At the r2SCAN meta-GGA level, Fe5CoPt2 [I4/mmm] shows an electric field gradient Vzz at Co of 2.16 ×10²¹ V/m², a quadrupole asymmetry parameter for cobalt of 0.00, an absolute value of the nuclear quadrupole coupling constant of cobalt of 21.9 MHz and a highest pure quadrupole resonance frequency of cobalt of 4.70 MHz.